First-principles data

Task: estimate the r2SCAN meta-GGA result for ordered CaZn2Ge1.5Si0.5 (P-4m2).
Answer: ratio of absorption cross-section to particle volume for a small sphere suspended in water at wavelengths of 400 to 700 nm 9.4 μm²/μm³ and ratio of absorption cross-section to particle volume for a small sphere suspended in water at wavelengths of 700 to 1350 nm 6.6 μm²/μm³

Q: What does r2SCAN meta-GGA give for LiTa2Ru3 (P4/mmm)?
A: The ratio of absorption cross-section to particle volume for a small sphere suspended in water at wavelengths of 400 to 700 nm is 8.6 μm²/μm³ and the ratio of absorption cross-section to particle volume for a small sphere suspended in water at wavelengths of 700 to 1350 nm is 3.7 μm²/μm³.